First-principles data

When the barium ruthenium rhodium germanide Ba<sub>2</sub>RuRhGe<sub>2</sub> (space group P-4m2, no. 115) is calculated with PBEsol, the volume of the conventional unit cell (6 atoms) is 152.9 Å³.
We ran PET-MAD-S 1.6 (machine-learned potential) on ZnIn3PTe3Se (space group P1) and found that its volume of the conventional unit cell is 276.7 Å³ and its number of formula units Z is 1.
When intermetallic Ti<sub>2</sub>V<sub>3</sub> (space group Fmmm, no. 69) is calculated with r2SCAN, the volume of the conventional unit cell is 295.7 Å³ and the number of atoms in the cell is 20.
When Ge<sub>3</sub>Si<sub>5</sub>Zr<sub>4</sub> (space group I-4m2, no. 119) is calculated with r2SCAN, the volume of the conventional unit cell is 415.7 Å³ and the number of formula units Z is 2.
We ran r²SCAN+rVV10 on the potassium copper vanadium chloride KCu<sub>2</sub>VCl<sub>8</sub> (space group P-1, no. 2) and found that its volume of the conventional unit cell (Z = 1) is 287.3 Å³.
We ran PBEsol on KRuO3 (space group Pm-3m) and found that its volume of the conventional unit cell (5 atoms) is 57.30 Å³.
We ran vdW-DF2 on intermetallic Nb<sub>5</sub>Mo<sub>3</sub> (space group P4/mmm, no. 123) and found that its volume of the conventional unit cell is 145.8 Å³ and its number of formula units Z is 1.
We ran r2SCAN on the tantalum niobium germanide TaNb<sub>2</sub>Ge<sub>2</sub> (space group P4/mbm, no. 127) and found that its volume of the conventional unit cell is 166.2 Å³ and its number of formula units Z is 2.
When intermetallic TaNb<sub>2</sub>W<sub>3</sub> (space group C2/m, no. 12) is calculated with r2SCAN, the volume of the conventional unit cell is 404.3 Å³ and the number of atoms in the cell is 24.
When the vanadium tantalum silicide VTaSi<sub>2</sub> (space group Pmmm, no. 47) is calculated with PBE, the volume of the conventional unit cell is 57.72 Å³, the number of formula units Z is 1 and the volume per atom is 14.43 Å³.
We ran PBEsol on antifluorite Mg<sub>2</sub>Sn (space group Fm-3m, no. 225) and found that its volume of the conventional unit cell (Z = 4) is 306.3 Å³ and its volume per atom is 25.52 Å³.
We ran LDA on AlBNSb (space group P-6m2, no. 187) and found that its volume of the conventional unit cell (Z = 1) is 76.15 Å³.
We ran MACE-MPA-0 (machine-learned potential) on Nb5Fe (space group P4/mmm) and found that its volume of the conventional unit cell (Z = 1) is 101.9 Å³.
When Pt5Zn (space group C2/m) is calculated with HSE06, the volume of the conventional unit cell is 178.7 Å³ and the number of formula units Z is 2.
When the tin oxide SnO<sub>2</sub> (space group C2/m, no. 12) is calculated with LDA, the volume of the conventional unit cell is 225.0 Å³ and the number of atoms in the cell is 18.
We ran r²SCAN+U+rVV10 on VIBr2 (space group P-1) and found that its volume of the conventional unit cell is 242.0 Å³, its number of formula units Z is 2 and its volume per atom is 30.25 Å³.
We ran PBEsol on the platinum silicide PtSi (space group Fm-3m, no. 225) and found that its volume of the conventional unit cell (Z = 4) is 124.7 Å³ and its volume per atom is 15.59 Å³.
We ran r²SCAN+rVV10+SOC on ordered Cd<sub>0.25</sub>Mg<sub>0.75</sub>Se (space group R-3m, no. 166) and found that its volume of the conventional unit cell (hexagonal axes) is 502.0 Å³ and its number of atoms in the cell is 24.
When the magnesium sulfide MgS<sub>2</sub> (space group R-3m, no. 166) is calculated with r2SCAN, the volume of the conventional unit cell (hexagonal axes) is 184.7 Å³, the number of formula units Z is 3 and the volume per atom is 20.52 Å³.
We ran PBE on the lithium nickel silicide Li<sub>2</sub>Ni<sub>3</sub>Si (space group P4<sub>3</sub>32, no. 212) and found that its volume of the conventional unit cell (24 atoms) is 296.9 Å³.
We ran SevenNet-l3i5 (machine-learned potential) on the tantalum vanadium carbide Ta<sub>2</sub>V<sub>2</sub>C<sub>3</sub> (space group P-1, no. 2) and found that its volume of the conventional unit cell (Z = 1) is 79.29 Å³.
We ran r2SCAN on the indium molybdenum nitride InMo<sub>2</sub>N<sub>3</sub> (space group P6<sub>3</sub>/mmc, no. 194) and found that its volume of the conventional unit cell (Z = 2) is 141.8 Å³ and its volume per atom is 11.82 Å³.
When the titanium silver boride Ti<sub>2</sub>AgB<sub>2</sub> (space group Cmmm, no. 65) is calculated with SevenNet-0 (machine-learned potential), the volume of the conventional unit cell is 121.6 Å³, the number of atoms in the cell is 10 and the volume per atom is 12.16 Å³.
When NiAgAl (space group Cmcm) is calculated with PBEsol, the volume of the conventional unit cell is 165.3 Å³ and the number of formula units Z is 4.
When ordered Ga<sub>0.2</sub>In<sub>0.8</sub>P<sub>0.4</sub>As<sub>0.6</sub> (space group Imm2, no. 44) is calculated with SOGGA, the volume of the conventional unit cell is 512.6 Å³ and the number of atoms in the cell is 20.
We ran SevenNet-0+D3(BJ) (machine-learned potential) on CaLaO<sub>6</sub>TaZn (space group Cm, no. 8) and found that its volume of the conventional unit cell is 250.9 Å³ and its number of atoms in the cell is 20.
We ran r2SCAN on intermetallic Zr<sub>6</sub>SnBi<sub>2</sub> (space group P-62m, no. 189) and found that its volume of the conventional unit cell (9 atoms) is 213.5 Å³.
We ran PBEsol on the bismuth selenide BiSe<sub>2</sub> (space group Ibam, no. 72) and found that its volume of the conventional unit cell (Z = 8) is 660.0 Å³ and its volume per atom is 27.50 Å³.
We ran PBEsol on ordered In<sub>1.5</sub>Ga<sub>0.5</sub>S<sub>2</sub>Te (space group Cm, no. 8) and found that its volume of the conventional unit cell (20 atoms) is 568.8 Å³.
When ScNiSi3 (space group Cmmm) is calculated with r2SCAN, the volume of the conventional unit cell is 301.7 Å³, the number of formula units Z is 4 and the volume per atom is 15.09 Å³.
We ran r²SCAN+D3(BJ)-ATM on intermetallic Ti<sub>3</sub>Sn (space group I4/mmm, no. 139) and found that its volume of the conventional unit cell is 141.7 Å³ and its number of formula units Z is 2.
We ran SevenNet-0 (machine-learned potential) on intermetallic LiHfPd<sub>2</sub> (space group Fm-3m, no. 225) and found that its volume of the conventional unit cell (16 atoms) is 259.8 Å³.